Simulation summary

At the r2SCAN level, ScSbS3 (P2_1/m, monoclinic) shows a volume of the conventional unit cell of 241.6 Å³ and a number of atoms in the cell of 10.
According to r2SCAN, Ni7Ir3 (C2/m, monoclinic) has a volume of the conventional unit cell of 237.0 Å³ and a number of formula units Z of 2.